DFT results

With GGA-PBEsol, we obtain for InZnLa4 [P4/mmm] a unit-cell volume (6 atoms) of 176.7 Å³.
With r2SCAN meta-GGA, we obtain for Ni3K2S4 [Fmmm] a unit cell volume (Z = 4) of 751.0 Å³ and a volume per atom of 20.86 Å³.
With GGA-PBEsol, we obtain for AlGaPdRu [F-43m] a volume of the unit cell (16 atoms) of 217.1 Å³.
Calculations on Li5I2Br3 [C2/m] with r2SCAN+D4 yield a unit cell volume of 459.8 Å³, a number of formula units Z of 2 and a volume per atom of 22.99 Å³.
Calculations on TeSeO4 [Pnma] with HSE06 hybrid DFT yield a unit-cell volume of 397.4 Å³, a number of formula units Z of 4 and a volume per atom of 16.56 Å³.
With PBE+D3, we obtain for AlBAs2 [P-6m2] a unit cell volume (Z = 1) of 104.7 Å³.
Calculations on SnNiBr6 [R3] with DFT-LDA yield a volume of the conventional unit cell (hexagonal axes, 24 atoms) of 620.2 Å³.
Calculations on CuSr8Ba7O16 [C2/m] with r2SCAN0 yield a conventional cell volume (Z = 2) of 1173 Å³.
With PET-OMAD-S (machine-learned potential), we obtain for MoRu [R-3m] a cell volume (hexagonal axes, Z = 3) of 86.22 Å³ and a volume per atom of 14.37 Å³.
Calculations on Ca3MgO4 [Cmmm] with MACE-MPA-0 (machine-learned potential) yield a cell volume (16 atoms) of 208.9 Å³.
Calculations on Hf2Se4IBr3 [P1] with rVV10 yield a unit-cell volume (10 atoms) of 289.7 Å³.
With r2SCAN meta-GGA, we obtain for Nb15O37 [C2/m] a volume of the conventional unit cell (104 atoms) of 1463 Å³ and a volume per atom of 14.07 Å³.
With MACE-MPA-0 (machine-learned potential), we obtain for Al3ScSe4Te2 [C2] a unit cell volume of 500.8 Å³, a number of formula units Z of 2 and a volume per atom of 25.04 Å³.
With r2SCAN meta-GGA, we obtain for Cu2RhMg3 [P4/mmm] a unit cell volume of 90.25 Å³ and a number of atoms in the cell of 6.
With HSE06 hybrid DFT, we obtain for Co6NbHfSc4 [I4/mmm] a volume of the unit cell (Z = 2) of 388.0 Å³.
Calculations on TaLaMg2O6 [C2/m] with DFT-LDA yield a unit-cell volume of 260.6 Å³ and a number of atoms in the cell of 20.
Calculations on Bi3AsS2Te4 [R3m] with rev-vdW-DF2 yield a unit cell volume (hexagonal axes, 30 atoms) of 892.0 Å³.
With r2SCAN meta-GGA, we obtain for NaCuHgGeS4 [C2] a volume of the unit cell of 356.1 Å³ and a number of atoms in the cell of 16.
Calculations on PbPtK2 [Cmcm] with r2SCAN+rVV10 yield a unit cell volume (Z = 4) of 503.8 Å³.
With revPBE, we obtain for Na2HgGeO4 [Pmm2] a cell volume of 102.4 Å³ and a number of formula units Z of 1.
With TPSS, we obtain for face-centered cubic Sn a unit cell volume of 108.6 Å³ and a number of atoms in the cell of 4.
Calculations on Ti4W2CN [P-3m1] with GGA-PBE yield a unit cell volume of 107.1 Å³ and a number of atoms in the cell of 8.
Calculations on MgScNO [Pmma] with HSE06 hybrid DFT yield a volume of the conventional unit cell (8 atoms) of 98.39 Å³ and a volume per atom of 12.30 Å³.
With r2SCAN+rVV10, we obtain for InSbTe3 [R3m] a unit-cell volume (hexagonal axes) of 483.3 Å³ and a number of formula units Z of 3.
Calculations on glaserite NaK3S2O8 with PET-OMAD-S (machine-learned potential) yield a unit cell volume of 203.9 Å³ and a number of formula units Z of 1.
Calculations on BaRaO2 [P-3m1] with DFT-LDA yield a conventional cell volume (24 atoms) of 506.2 Å³.
Calculations on Mo2V3Fe3O18 [P2_1/m] with r2SCAN+U yield a unit-cell volume of 984.4 Å³ and a number of atoms in the cell of 52.
Calculations on Fe4CoPdMn2 [I4/mmm] with PET-OMat-S (machine-learned potential) yield a volume of the conventional unit cell (16 atoms) of 188.0 Å³.
Calculations on GaB3As3Bi [P3m1] with r2SCAN meta-GGA yield a unit cell volume (8 atoms) of 140.4 Å³.
With r2SCAN meta-GGA, we obtain for ZnYBa [P4/mmm] a cell volume V of 200.4 Å³, a number of formula units Z of 2 and a volume per atom of 33.39 Å³.
With r2SCAN meta-GGA, we obtain for Zr3HfLi2N6 [C2/m] a unit cell volume (24 atoms) of 279.1 Å³.
Calculations on CaBaSe6 [Amm2] with PET-OMat-S+D3(BJ) (machine-learned potential) yield a unit-cell volume of 475.2 Å³ and a number of formula units Z of 2.